Task: estimate the PBE0 result for Mg on B's site next to a vacancy of B in h-BN (P63/mmc) (remark: Mg_B–v_B(0) can rearrange into a lower defect; Mg_B–v_B(0) has rearranged away from the named sites; Mg_B–v_B can rearrange into a lower defect; v_B can rearrange into a lower defect).
Answer: binding energy (positive if they attract) (Mg_B(0) + v_B(0) → Mg_B–v_B(0)) 3.37 eV

Q: What does DFT (r2SCAN) give for MgPt7 (Fm-3m, #225)?
A: The coherence length without defects in r2SCAN is 778 nm, the London penetration depth without defects in r2SCAN is 34 nm, the product of λ and the phonons' mean square energy in r2SCAN is 77 meV² and the logarithmic mean energy of the phonons that couple in r2SCAN is 11.3 meV.

Q: What does r2SCAN+SOC give for Ca3MnN3 (P63/m, #176)?
A: The orbital moments (spins along c, Mn) is -0.003 μB.

Task: estimate the DFT (r2SCAN) result for GaCrS3 (Pnma, #62) (remark: without LO-TO splitting).
Answer: highest zone-center phonon 406 cm⁻¹

Task: estimate the DFT (r2SCAN) result for CaAg11Al (C2/m).
Answer: shear modulus 25 GPa and Young's modulus 70 GPa

Q: What does r2SCAN+rVV10 give for Pb7SnTe8 (Fm-3m, #225)?
A: The elastic constant (C11) is 126 GPa, the elastic constant (C12) is 4.6 GPa and the elastic constant (C44) is 15.7 GPa.

Task: estimate the DFT (r2SCAN) result for Mg5Si3 (I4/mcm, #140).
Answer: interband ε2 (0.5 eV) 36, interband ε2 (0.75 eV) 34, interband ε2 (1 eV) 17, interband ε2 (1.25 eV) 15, interband ε2 (1.5 eV) 20 and interband ε2 (2 eV) 29

Task: estimate the RPA+ on r2SCAN's orbitals result for diffusion of the Cl(O)-V(O) complex in corundum Al2O3 (3+ charge state) (remark: this method missed its lab check).
Answer: migration barrier (in all three dimensions) 2.29 eV